[r²SCAN] TiCs2S3 in #63, (112) facet: γ_surf = 0.2 J/m²
[r²SCAN+rVV10] NiAs-type titanium monoantimonide, (20-23) facet: γ_surf = 1.3 J/m²
[r²SCAN] Ga4Au4Sr3 in #71, (112) facet: γ_surf = 0.8 J/m²
[HSE] Al4Ni2CoIr in #107, (100) facet, 10.0 Å film (remark: doubtful: it includes the strain energy of another functional's geometry): γ_surf = 2.0 J/m²
[r²SCAN+rVV10] Sn3Pb5TiRb2Cs10S4 in #1, (11-1) facet (remark: perhaps lowered by a distortion): γ_surf = 0.2 J/m²
[GGA-PBEsol] ZnPt2Si2 in #12, (110) facet, 8.2 Å film: γ_surf = 1.5 J/m²
[r²SCAN+rVV10] La3Pd2Tl3 in P-62m, (11-21) surface: γ_surf = 1.0 J/m²
[r²SCAN] Ti8ScLa7Sb8O48 in #149, (11-20) facet (remark: perhaps lowered by a distortion): γ_surf = 2.1 J/m²